YWN3 [Cmcm] was studied in r²SCAN shifted to the HSE06 gap, where its refractive index in the long-wavelength limit equals 2.70, its ε∞ equals 7.30, its optical constant n at 589 nm equals 2.89, its Δn(λ → ∞) equals 0.213, its birefringence at 589 nm equals 0.294 and its absorption threshold for vertical transitions at α = 1 μm⁻¹ equals 2.74 eV. Within r²SCAN shifted to the HSE06 gap, Rb2AgLuF6 [I4/m] is found to have a refractive index in the long-wavelength limit of 1.50, an ε∞ of 2.24, an optical constant n at 589 nm of 1.51, a Δn(λ → ∞) of 0.003, a birefringence at 589 nm of 0.003 and a νd of 80. Within r²SCAN shifted to the HSE06 gap, Ti2FePtSb2 [I-42d] is found to have a refractive index in the long-wavelength limit of 4.08, an ε∞ of 16.7, an optical constant n at 589 nm of 6.13, a Δn(λ → ∞) of 0.047, a birefringence at 589 nm of 0.378 and an absorption threshold for vertical transitions at α = 1 μm⁻¹ of 2.00 eV. wurtz-stannite Cu2CdSiSe4 was studied in r²SCAN shifted to the HSE06 gap, where its refractive index in the long-wavelength limit equals 2.70, its ε∞ equals 7.28, its optical constant n at 589 nm equals 2.95, its Δn(λ → ∞) equals 0.064, its birefringence at 589 nm equals 0.139 and its absorption threshold for vertical transitions at α = 1 μm⁻¹ equals 1.71 eV. Cs3TlMo2O8 [P-3m1] was studied in r²SCAN shifted to the HSE06 gap, where its refractive index in the long-wavelength limit equals 1.86, its ε∞ equals 3.46, its optical constant n at 589 nm equals 1.90, its Δn(λ → ∞) equals 0.013, its birefringence at 589 nm equals 0.010 and its νd equals 28. Within r²SCAN shifted to the HSE06 gap, TiFeCoAl [F-43m] is found to have a refractive index in the long-wavelength limit of 4.81, an ε∞ of 23.1, an optical constant n at 589 nm of 6.33, an absorption threshold for vertical transitions at α = 1 μm⁻¹ of 1.45 eV, a calculated absorption threshold measured from the band-gap energy of 0.00 eV and an absorption threshold for vertical transitions at α = 10 μm⁻¹ of 1.56 eV. CaTiTa(PO4)3 [R3c] was studied in r²SCAN+U shifted to the HSE06 gap, where its refractive index in the long-wavelength limit equals 1.73, its ε∞ equals 3.00, its optical constant n at 589 nm equals 1.87, its Δn(λ → ∞) equals 0.075, its birefringence at 589 nm equals 0.130 and its absorption threshold for vertical transitions at α = 1 μm⁻¹ equals 2.06 eV. AgPF6 (silver hexafluorophosphate) [R-3] was studied in r²SCAN shifted to the HSE06 gap, where its refractive index in the long-wavelength limit equals 1.45, its ε∞ equals 2.09, its optical constant n at 589 nm equals 1.45, its Δn(λ → ∞) equals 0.001, its birefringence at 589 nm equals 0.001 and its νd equals 110. Within r²SCAN+rVV10 shifted to the HSE06 gap, BaSr4S5 [Immm] is found to have a refractive index in the long-wavelength limit of 2.08, an ε∞ of 4.33, an optical constant n at 589 nm of 2.16, a Δn(λ → ∞) of 0.002, a birefringence at 589 nm of 0.002 and a νd of 18. RbSbS2 [P-1] was studied in r²SCAN+rVV10 shifted to the HSE06 gap, where its refractive index in the long-wavelength limit equals 2.40, its ε∞ equals 5.74, its optical constant n at 589 nm equals 2.61, its Δn(λ → ∞) equals 0.421, its birefringence at 589 nm equals 0.595 and its absorption threshold for vertical transitions at α = 1 μm⁻¹ equals 2.78 eV. Rb2Y2NpO6 [C2/m] was studied in r²SCAN shifted to the HSE06 gap, where its refractive index in the long-wavelength limit equals 1.76, its ε∞ equals 3.10, its optical constant n at 589 nm equals 1.79, its Δn(λ → ∞) equals 0.105, its birefringence at 589 nm equals 0.113 and its νd equals 44. Within r²SCAN+U shifted to the HSE06 gap, Ca2V(PO4)(P2O7) [P2_1/c] is found to have a refractive index in the long-wavelength limit of 1.69, an ε∞ of 2.87, an optical constant n at 589 nm of 1.71, a Δn(λ → ∞) of 0.028, a birefringence at 589 nm of 0.033 and a νd of 56. KAuO [I4/mmm] was studied in r²SCAN shifted to the HSE06 gap, where its refractive index in the long-wavelength limit equals 2.01, its ε∞ equals 4.05, its optical constant n at 589 nm equals 2.10, its Δn(λ → ∞) equals 0.181, its birefringence at 589 nm equals 0.220 and its νd equals 16. BaAcNpN4 [I4mm] was studied in r²SCAN shifted to the HSE06 gap+SOC, where its refractive index in the long-wavelength limit equals 3.02, its ε∞ equals 9.10, its optical constant n at 589 nm equals 3.16, its Δn(λ → ∞) equals 0.087, its birefringence at 589 nm equals 0.199 and its absorption threshold for vertical transitions at α = 1 μm⁻¹ equals 1.23 eV. Cs2UI4Br2 [P-1] was studied in r²SCAN+U shifted to the HSE06 gap, where its refractive index in the long-wavelength limit equals 1.88, its ε∞ equals 3.52, its optical constant n at 589 nm equals 1.94, its Δn(λ → ∞) equals 0.053, its birefringence at 589 nm equals 0.075 and its absorption threshold for vertical transitions at α = 1 μm⁻¹ equals 2.87 eV. HfTiRh2Bi2 [Pm] was studied in r²SCAN shifted to the HSE06 gap, where its refractive index in the long-wavelength limit equals 4.24, its ε∞ equals 18.0, its optical constant n at 589 nm equals 5.82, its Δn(λ → ∞) equals 0.013, its birefringence at 589 nm equals 0.091 and its absorption threshold for vertical transitions at α = 1 μm⁻¹ equals 1.33 eV. Within r²SCAN+rVV10 shifted to the HSE06 gap, OsClF3 [P-1] is found to have a refractive index in the long-wavelength limit of 2.20, an ε∞ of 4.83, an optical constant n at 589 nm of 2.42, a Δn(λ → ∞) of 0.627, a birefringence at 589 nm of 0.947 and an absorption threshold for vertical transitions at α = 1 μm⁻¹ of 2.34 eV. Within r²SCAN+U shifted to the HSE06 gap, AgCo(SeO4)2 [C2/m] is found to have a refractive index in the long-wavelength limit of 2.32, an ε∞ of 5.37, an optical constant n at 589 nm of 1.84, a Δn(λ → ∞) of 0.430, a birefringence at 589 nm of 0.911 and an absorption threshold for vertical transitions at α = 1 μm⁻¹ of 1.23 eV. C13H12ClN3O3S [P-1] was studied in r²SCAN+rVV10 shifted to the HSE06 gap, where its refractive index in the long-wavelength limit equals 1.80, its ε∞ equals 3.23, its optical constant n at 589 nm equals 1.85, its Δn(λ → ∞) equals 0.192, its birefringence at 589 nm equals 0.215 and its νd equals 20. Li8CoO5F [P1] was studied in r²SCAN+U shifted to the HSE06 gap, where its refractive index in the long-wavelength limit equals 1.68, its ε∞ equals 2.82, its optical constant n at 589 nm equals 1.72, its Δn(λ → ∞) equals 0.041, its birefringence at 589 nm equals 0.049 and its νd equals 24. K2UTeO7 [P2_1/c] was studied in r²SCAN shifted to the HSE06 gap, where its refractive index in the long-wavelength limit equals 1.82, its ε∞ equals 3.31, its optical constant n at 589 nm equals 1.86, its Δn(λ → ∞) equals 0.042, its birefringence at 589 nm equals 0.037 and its νd equals 32. Bi2HfS5 [Cmcm] was studied in r²SCAN+rVV10 shifted to the HSE06 gap, where its refractive index in the long-wavelength limit equals 3.05, its ε∞ equals 9.29, its optical constant n at 589 nm equals 3.70, its Δn(λ → ∞) equals 0.201, its birefringence at 589 nm equals 0.564 and its absorption threshold for vertical transitions at α = 1 μm⁻¹ equals 2.23 eV. La6BO6N3 [Cmcm] was studied in r²SCAN shifted to the HSE06 gap, where its refractive index in the long-wavelength limit equals 2.21, its ε∞ equals 4.89, its optical constant n at 589 nm equals 2.29, its Δn(λ → ∞) equals 0.037, its birefringence at 589 nm equals 0.050 and its absorption threshold for vertical transitions at α = 1 μm⁻¹ equals 3.13 eV. Within r²SCAN shifted to the HSE06 gap+SOC, LuBiO3 [Pnma] is found to have a refractive index in the long-wavelength limit of 2.32, an ε∞ of 5.40, an optical constant n at 589 nm of 2.43, a Δn(λ → ∞) of 0.083, a birefringence at 589 nm of 0.093 and a νd of 17. Within r²SCAN+rVV10 shifted to the HSE06 gap, C8H5F3O2 [P2_1/c] is found to have a refractive index in the long-wavelength limit of 1.71, an ε∞ of 2.92, an optical constant n at 589 nm of 1.75, a Δn(λ → ∞) of 0.219, a birefringence at 589 nm of 0.250 and a νd of 21. Within r²SCAN+U shifted to the HSE06 gap, Ca2FeAl2Si4BO16 [P-1] is found to have a refractive index in the long-wavelength limit of 1.71, an ε∞ of 2.93, an optical constant n at 589 nm of 1.74, a Δn(λ → ∞) of 0.029, a birefringence at 589 nm of 0.039 and an absorption threshold for vertical transitions at α = 1 μm⁻¹ of 2.57 eV. CaCdCoF6 [P-31c] was studied in r²SCAN+U shifted to the HSE06 gap, where its refractive index in the long-wavelength limit equals 1.51, its ε∞ equals 2.29, its optical constant n at 589 nm equals 1.52, its Δn(λ → ∞) equals 0.033, its birefringence at 589 nm equals 0.034 and its νd equals 66. C10H6N4O4 [P2_1/c] was studied in r²SCAN+rVV10 shifted to the HSE06 gap, where its refractive index in the long-wavelength limit equals 1.88, its ε∞ equals 3.53, its optical constant n at 589 nm equals 1.97, its Δn(λ → ∞) equals 0.457, its birefringence at 589 nm equals 0.536 and its νd equals 12. Within r²SCAN shifted to the HSE06 gap, Cs2Ti5O11 (cesium pentatitanate) [C2/m] is found to have a refractive index in the long-wavelength limit of 1.97, an ε∞ of 3.87, an optical constant n at 589 nm of 2.02, a Δn(λ → ∞) of 0.114, a birefringence at 589 nm of 0.126 and a νd of 27. Within r²SCAN+rVV10 shifted to the HSE06 gap, AgCl4F [C2/c] is found to have a refractive index in the long-wavelength limit of 1.84, an ε∞ of 3.38, an optical constant n at 589 nm of 1.90, a Δn(λ → ∞) of 0.443, a birefringence at 589 nm of 0.513 and a νd of 16. Ba2HBr2F [P-4m2] was studied in r²SCAN+rVV10 shifted to the HSE06 gap, where its refractive index in the long-wavelength limit equals 1.85, its ε∞ equals 3.42, its optical constant n at 589 nm equals 1.89, its Δn(λ → ∞) equals 0.009, its birefringence at 589 nm equals 0.009 and its νd equals 34. K6OBr2Cl2 [C2/m] was studied in r²SCAN+rVV10 shifted to the HSE06 gap, where its refractive index in the long-wavelength limit equals 1.55, its ε∞ equals 2.41, its optical constant n at 589 nm equals 1.58, its Δn(λ → ∞) equals 0.009, its birefringence at 589 nm equals 0.017 and its νd equals 20.